hexagonal samarium rhodium silicide SmRh$_3$Si$_2$ (space group P6/mmm, No. 191) | DFT (r2SCAN) (remark: 4f moments left out) | total spin moment: 0.00 μB/formula unit
LiBa4B3N6 (space group Im-3m) | DFT (r2SCAN) | total magnetization: 0.00 μB per formula unit